1. tetragonal Hf5TaSi4 (P4/m): r2SCAN imaginary dielectric function ε2 (interband only) at 0.5 eV 48, imaginary dielectric function ε2 (interband only) at 0.75 eV 33, imaginary dielectric function ε2 (interband only) at 1 eV 25, imaginary dielectric function ε2 (interband only) at 1.25 eV 19, imaginary dielectric function ε2 (interband only) at 1.5 eV 20, imaginary dielectric function ε2 (interband only) at 2 eV 18
2. orthorhombic VPtGa (Cmmm): r2SCAN imaginary dielectric function ε2 (interband only) at 0.5 eV 41, imaginary dielectric function ε2 (interband only) at 0.75 eV 23, imaginary dielectric function ε2 (interband only) at 1 eV 23, imaginary dielectric function ε2 (interband only) at 1.25 eV 26, imaginary dielectric function ε2 (interband only) at 1.5 eV 23, imaginary dielectric function ε2 (interband only) at 2 eV 20
3. rhombohedral YMg2Pd4In (R-3m): r2SCAN imaginary dielectric function ε2 (interband only) at 3 eV 7.6, imaginary dielectric function ε2 (interband only) at 5 eV 5.4
4. monoclinic Mg7In2Ga2 (C2/m): r2SCAN imaginary dielectric function ε2 (interband only) at 0.5 eV 154, imaginary dielectric function ε2 (interband only) at 0.75 eV 112, imaginary dielectric function ε2 (interband only) at 1 eV 90, imaginary dielectric function ε2 (interband only) at 1.25 eV 62, imaginary dielectric function ε2 (interband only) at 1.5 eV 41, imaginary dielectric function ε2 (interband only) at 2 eV 22
5. orthorhombic Rb2Au3Tl (Pmma): r2SCAN imaginary dielectric function ε2 (interband only) at 0.5 eV 17, imaginary dielectric function ε2 (interband only) at 0.75 eV 22, imaginary dielectric function ε2 (interband only) at 1 eV 19, imaginary dielectric function ε2 (interband only) at 1.25 eV 19, imaginary dielectric function ε2 (interband only) at 1.5 eV 22, imaginary dielectric function ε2 (interband only) at 2 eV 19
6. tetragonal MgPd5In4 (P4/mmm): r2SCAN imaginary dielectric function ε2 (interband only) at 3 eV 7.8, imaginary dielectric function ε2 (interband only) at 5 eV 6.2
7. orthorhombic Sc3Rh4As4 (Immm): r2SCAN imaginary dielectric function ε2 (interband only) at 0.5 eV 36, imaginary dielectric function ε2 (interband only) at 0.75 eV 25, imaginary dielectric function ε2 (interband only) at 1 eV 22, imaginary dielectric function ε2 (interband only) at 1.25 eV 20, imaginary dielectric function ε2 (interband only) at 1.5 eV 17, imaginary dielectric function ε2 (interband only) at 2 eV 22
8. hexagonal LaPd3Ge2 (P63/mmc): r2SCAN imaginary dielectric function ε2 (interband only) at 0.5 eV 60, imaginary dielectric function ε2 (interband only) at 0.75 eV 45, imaginary dielectric function ε2 (interband only) at 1 eV 23, imaginary dielectric function ε2 (interband only) at 1.25 eV 19, imaginary dielectric function ε2 (interband only) at 1.5 eV 15, imaginary dielectric function ε2 (interband only) at 2 eV 12
9. monoclinic PtAg4 (C2/m): r2SCAN imaginary dielectric function ε2 (interband only) at 0.5 eV 52, imaginary dielectric function ε2 (interband only) at 0.75 eV 33, imaginary dielectric function ε2 (interband only) at 1 eV 15, imaginary dielectric function ε2 (interband only) at 1.25 eV 13, imaginary dielectric function ε2 (interband only) at 1.5 eV 14, imaginary dielectric function ε2 (interband only) at 2 eV 12
10. monoclinic Mg8Ir2Zn (C2/m): r2SCAN imaginary dielectric function ε2 (interband only) at 3 eV 11, imaginary dielectric function ε2 (interband only) at 5 eV 4.3
11. tetragonal SrPd2SnBi (P4/nmm): r2SCAN imaginary dielectric function ε2 (interband only) at 3 eV 6.1, imaginary dielectric function ε2 (interband only) at 5 eV 6.7
12. tetragonal CrMn2SnN (P4/mmm): r2SCAN imaginary dielectric function ε2 (interband only) at 0.5 eV 52, imaginary dielectric function ε2 (interband only) at 0.75 eV 47, imaginary dielectric function ε2 (interband only) at 1 eV 36, imaginary dielectric function ε2 (interband only) at 1.25 eV 22, imaginary dielectric function ε2 (interband only) at 1.5 eV 26, imaginary dielectric function ε2 (interband only) at 2 eV 21
13. rhombohedral Sc4Cu2AuAl (R-3m): r2SCAN imaginary dielectric function ε2 (interband only) at 3 eV 10, imaginary dielectric function ε2 (interband only) at 5 eV 9.0
14. orthorhombic CoPt2Zn (Pmmm): r2SCAN imaginary dielectric function ε2 (interband only) at 0.5 eV 27, imaginary dielectric function ε2 (interband only) at 0.75 eV 26, imaginary dielectric function ε2 (interband only) at 1 eV 23, imaginary dielectric function ε2 (interband only) at 1.25 eV 23, imaginary dielectric function ε2 (interband only) at 1.5 eV 24, imaginary dielectric function ε2 (interband only) at 2 eV 21
15. tetragonal Sr2Y2Sn2O (I4/mmm): r2SCAN imaginary dielectric function ε2 (interband only) at 3 eV 7.5, imaginary dielectric function ε2 (interband only) at 5 eV 7.0
16. BaMg4Zn9 (I4/mcm): r2SCAN imaginary dielectric function ε2 (interband only) at 3 eV 12, imaginary dielectric function ε2 (interband only) at 5 eV 3.0